Simulation summary

Task: estimate the DFT (r2SCAN) result for Hf$_3$Pb$_2$C$_2$ (hafnium lead carbide) (C2/m).
Answer: magnetic moment 0.00 μB per formula unit

Q: What does r²SCAN+U give for HgCrF$_5$ (mercury chromium fluoride) (C2/c)?
A: The net magnetic moment is 0.00 μB/formula unit.

Q: What does r²SCAN+rVV10 give for SiTe$_2$Se$_2$ (P2$_1$)?
A: The net magnetic moment per f.u. is 0.00 Bohr magnetons.

Task: estimate the DFT (r2SCAN) result for BiFe$_2$SbO$_8$ (Immm) (remark: not the ground state).
Answer: magnetic moment per formula unit 9.99 μB

Q: What does PBE+U give for Li$_4$Cu$_2$Mn$_2$O$_7$ (lithium copper manganese oxide) (C2/m) (remark: another spin order may be lower)?
A: The total magnetic moment is 7.5 μB per formula unit.

Q: What does r²SCAN+rVV10 give for zinc orthosilicate phase II?
A: The magnetic moment is 0.00 μB per formula unit.

Q: What does DFT (r2SCAN) give for CaCu$_3$Al$_4$O$_{12}$ (calcium copper aluminum oxide) (Im$\bar{3}$)?
A: The net magnetic moment is 1.0 μB/formula unit.

Q: What does r²SCAN+U give for K$_2$FeF$_6$ (potassium iron fluoride) (I4/mmm) (remark: the magnetic order is undecided)?
A: The net magnetic moment is 4.00 μB per formula unit.